{"compound": "AuPuO5", "space_group": "P-1", "method": "DFT (r2SCAN)", "average electron effective mass [mₑ]": 1.10}
{"compound": "BiNS2Cl6", "space_group": "Immm", "method": "r2SCAN+D4", "average electron effective mass [mₑ]": 0.58}
{"compound": "SrSmCuSe2S", "space_group": "Cmcm", "method": "DFT (r2SCAN)", "average electron effective mass [mₑ]": 0.57}
{"compound": "Hf3GeO8", "space_group": "P-43m", "method": "DFT (r2SCAN)", "average electron effective mass [mₑ]": 1.70}
{"compound": "Ca3Zn2CdS3Se3", "space_group": "Cm", "method": "DFT (PBEsol)", "average electron effective mass [mₑ]": 0.21}
{"compound": "RbNa2PSe4", "space_group": "P-42_1c", "method": "r2SCAN+rVV10", "average electron effective mass [mₑ]": 0.65}
{"compound": "TaI2Cl2", "space_group": "Immm", "method": "r2SCAN+rVV10", "average electron effective mass [mₑ]": 2.10}
{"compound": "YbTaO4", "space_group": "I41/amd", "method": "mBJ", "average electron effective mass [mₑ]": 1.26}